Ni15Zn4Ga (space group P4/mmm, #123) by r2SCAN → E_form -0.14 eV atom⁻¹
CuPdP2O7 (space group C2, #5) by r2SCAN → minimum phosphorus–oxygen bond distance d_min 1.50 Å, minimum copper–oxygen bond distance d_min 1.89 Å, minimum palladium–oxygen bond distance d_min 2.02 Å